brannerite-type zinc metavanadate (C2/m) / GGA-PBEsol / ρ: 4.45 g/cm^3 [expt.: ZnV2O6 (C2): density = 4350 kg/m³]
orthorhombic KAg2P (Fddd) / r²SCAN, of the electrons alone, at long wavelengths / double refraction: 0.517 / optical index n: 2.921
cubic CsFeTiO4 (F-43m) / r²SCAN+U / V/N: 21.6 Å³/atom
rhombohedral Ca2Lu3P4 (R-3m) / r²SCAN+rVV10 / total magnetic moment per atom: 0.00 μB per atom
PtGeSe (P213), temperature: 300 / r²SCAN / 4-phonon to total scattering rate ratio for heat-carrying modes (phonon BTE, r2SCAN, 300 K): 2 % / thermal-conductivity-weighted median phonon mean free path at room temperature from r2SCAN BTE calculations: 138.4 nm / κ_L(isotopically pure)/κ_L(natural) − 1 (r2SCAN, 300 K): 3.8 %
orthorhombic Ba2SrO3 (Immm) / r²SCAN+rVV10 / V/N: 19.6 Å³/atom
cubic VMoSi (F-43m), in the unit cell of VCoSi / GGA-PBE / total magnetic moment per atom: 0.35 μB per atom
RbK2Mg2F7 (I4/mmm) / r²SCAN / total magnetic moment per atom: 0.00 μB per atom
Sb4Te3 (R-3m) / rev-vdW-DF2 / ΔE_f: -0.08 eV atom⁻¹
rhombohedral ZrTiC (R3m) / PET-OMat-S (machine-learned potential) / ΔE_f: -0.63 eV atom⁻¹
tetragonal Nb5Si3 (pentaniobium trisilicide) (I4/mcm) / GGA-PBE / theoretical energy band gap: 0.00 eV [expt.: band gap = 0 eV (metallic, no gap)]
monoclinic Ge2P2S6 (C2/m) / r²SCAN+rVV10, an upper bound / polar well depth: 0.0 meV per atom / energy barrier for polarization reversal: 0.0 meV per atom
trigonal NbAlN2 (P3m1) / TPSS / average DOS within approximately ±0.2 eV of the Fermi level: 0.444 states/eV per atom / average Fermi velocity: 3.067 10⁵ m/s
trigonal CuAuI2 (P3121) / r²SCAN / ρ: 6.82 g/cm^3 / atomization energy per atom: 2.58 eV atom⁻¹
rhombohedral Fe3V3AsSe3 (R3m) / r²SCAN / site magnetic moment (max.): 2.37 Bohr magnetons / saturation magnetic polarisation J_s: 0.00 T / absolute DOS spin polarization at E_F: 100 % / lowest energy among non-FM spin configurations, referenced to FM: -166 meV per magnetic atom
Li2CaRh (Fm-3m) / r²SCAN, for the best-conducting or the mean polarisation / interband onset energy (interband ε₂ = 1, best-conducting or average polarisation): 0.42 eV